Computed values

Crystal & Space group & Theory & Unit cell volume (hexagonal axes, 30 atoms) [Å³] \\
\hline
rhombohedral YInO₃ & R3c & r²SCAN & 407.7 \\